Simulation summary

Formula  Space group  Theory  Unit cell volume (8 atoms) [Å³]
ordered Ba₀.₂₅Sr₀.₇₅S  P4/mmm, No. 123  PET-MAD-S 1.6+D3(BJ) (machine-learned potential)  229.2